crystal	space group	case	theory	result
hexagonal InY4N3	P6_3/mmc	-	DFT (r2SCAN)	phonon-limited resistivity at 300 K along the most conductive direction (r2SCAN) 19.73 μΩ-cm; maximum-to-minimum directional resistivity ratio from the r²SCAN functional 22.38; Ziman resistivity ρe-ph at T = 77 K (r²SCAN) 5.34 μΩ-cm; phonon-limited (1/ρ)(dρ/dT) at T = 300 K from r2SCAN 0.370 % per K; Drude relaxation time at 300 K (r2SCAN) 12.7 fs; plasma energy ħω_p (r2SCAN) 3.65 eV
Ca2BiAs	P4/mmm	(110) surface, 7.5 Å film	HSEsol	E_vac − EF 4.0 eV
Nb3C2	R-3c	-	DFT (r2SCAN)	ΔEf -0.6 eV/atom
ZrMn2	R-3m	-	DFT (r2SCAN)	Zr 4d PDOS per atom integrated over occupied states 3.2; occupied Zr 4d band center relative to the Fermi level -1.75 eV; Mn 3d PDOS per atom integrated over occupied states 5.7; occupied Mn 3d band center relative to the Fermi level -2.70 eV